Computed values

We ran r2SCAN+U on RbGaUBr<sub>6</sub> in P-31c, #163 and found that its electron density-of-states effective mass is 15 mₑ, its conduction-band effective DOS at room temperature is 1.5e+21 per cm³, its energy offset of the next same-spin conduction band is 0.00 eV, its energy offset to the CBM of the other spin channel is 0.99 eV, its effective mass (holes) is 5.2 mₑ and its valence-band density-of-states effective mass is 4.1 mₑ.
We ran r2SCAN+rVV10 on Cs<sub>3</sub>Sb<sub>2</sub>Br<sub>3</sub>Cl<sub>6</sub> in P-3m1, #164 and found that its electron density-of-states effective mass is 2.6 mₑ, its conduction-band effective DOS at room temperature is 1e+20 per cm³, its energy difference between the first and second conduction bands is 0.00 eV, its effective mass (holes) is 0.85 mₑ, its valence-band density-of-states effective mass is 0.94 mₑ and its N<sub>V</sub> (300 K) is 2.3e+19 per cm³.
When Ac<sub>2</sub>ScCrO<sub>6</sub> in P2<sub>1</sub>/c, #14 is calculated with r2SCAN+U, the electron density-of-states effective mass is 1.8 mₑ, the conduction-band effective DOS at room temperature is 6.1e+19 per cm³, the energy offset of the next same-spin conduction band is 0.01 eV, the effective mass (holes) is 5.1 mₑ, the valence-band density-of-states effective mass is 6.4 mₑ and the N<sub>V</sub> (300 K) is 4e+20 per cm³.
We ran r2SCAN on PrNdS<sub>2</sub>F<sub>2</sub> in P4mm, #99 and found that its electron density-of-states effective mass is 0.45 mₑ, its conduction-band effective DOS at room temperature is 7.5e+18 per cm³, its energy difference between the first and second conduction bands is 1.64 eV, its effective mass (holes) is 0.68 mₑ, its valence-band density-of-states effective mass is 2.0 mₑ and its N<sub>V</sub> (300 K) is 7.1e+19 per cm³.